Simulation summary

Task: estimate the DFT (r2SCAN) result for Tl2AgScF6 (space group Fm-3m).
Answer: theoretical smallest direct gap 2.99 eV and theoretical band gap including spin-orbit coupling 2.55 eV

Task: estimate the DFT-PBEsol result for GaV4S8 (space group F-43m).
Answer: E_form -1.00 eV per atom

Q: What does DFT (r2SCAN) give for Mo6Nb5Ti(001) surface (space group Immm) (13.5 Å thin film)?
A: The E_vac − E_F is 4.58 eV.

Q: What does PET-OMat-S (machine-learned potential) give for LaPdAl (space group Pnma)?
A: The E_form is -0.81 eV per atom.